Simulation summary

* CaP in P-62m, neutral V_P defect, phosphorus-rich environment, 4h position, fractional coordinates 1/3, 2/3, 0.2: r²SCAN E_form 2.34 eV